First-principles data

HSE06 run on Sc2ZnAl3 [P6_3/mmc], copper incorporated on the zinc sublattice, on 1 of 6 sublattice sites finished: substitutional energy = -0.14 eV
PET-OMAD-S (machine-learned potential) run on Sn2S3Te [P1], Cl substituting for Te (site 1 of 2), 1 in 4 (remark: doubtful: it includes the strain energy of another functional's geometry) finished: substitutional energy = -1.42 eV
PBEsol run on GeSi6C [Amm2], tin incorporated on the silicon sublattice (next to 1 C), on 1 of 24 sublattice sites finished: substitutional energy = 0.76 eV
MS-PBEl run on 4H(b)-TaSe2, oxygen incorporated on the selenium sublattice (site 2 of 2), on 1 of 24 sublattice sites (remark: doubtful: it includes the strain energy of another functional's geometry) finished: substitutional energy = -1.84 eV
HSE06 run on LaPd7 [Fm-3m], Zr substituting for La, 1 in 4 finished: substitutional energy = -0.27 eV
r2SCAN run on Cd5HgS3Se3 [P3m1], Al substituting for Cd (site 1 of 5), 1 in 15 (remark: doubtful) finished: substitutional energy = 0.01 eV
r²SCAN+rVV10 run on AgCrTiS4 [P2/m], Cd substituting for Cr, 1 in 4 finished: substitutional energy = 2.56 eV
HSE06 run on LiMn3S4F2 [P-3m1], phosphorus incorporated on the sulfur sublattice (3-fold site), on 1 of 12 sublattice sites (remark: doubtful: it includes the strain energy of another functional's geometry) finished: substitutional energy = 1.73 eV
r²SCAN-L run on Ru2Al3 [I4/mmm], tungsten incorporated on the ruthenium sublattice, on 1 of 10 sublattice sites (remark: doubtful: it includes the strain energy of another functional's geometry) finished: substitutional energy = 2.30 eV
r²SCAN+SOC run on Ca2Pt3InGa4 [C222], zinc incorporated on the gallium sublattice (site 1 of 3), on 1 of 12 sublattice sites (remark: doubtful: it includes the strain energy of another functional's geometry) finished: substitutional energy = 0.39 eV
PBEsol run on CsGeBiBr6 [P312], Se substituting for Br, 1 in 18 finished: substitutional energy = 1.81 eV
PBEsol run on CaZnIn5 [P4/mmm], lead incorporated on the indium sublattice (12-fold site), on 1 of 20 sublattice sites finished: substitutional energy = 0.02 eV
r2SCAN run on Ti6MnP2 [P31m], tungsten incorporated on the titanium sublattice (12-fold site), on 1 of 18 sublattice sites finished: substitutional energy = 0.41 eV
PET-MAD-S 1.6 (machine-learned potential) run on Ga6P2As3Sb [Pmm2], cadmium incorporated on the gallium sublattice (site 1 of 4), on 1 of 12 sublattice sites finished: substitutional energy = 0.94 eV
SevenNet-l3i5 (machine-learned potential) run on Sr2Rh5Zn5 [Pmmm], Na substituting for Sr (next to 12 Rh and 6 Zn), 1 in 4 finished: substitutional energy = 1.61 eV
r2SCAN run on Si3CGe2 [C222_1], tin incorporated on the carbon sublattice, on 1 of 4 sublattice sites finished: substitutional energy = 1.49 eV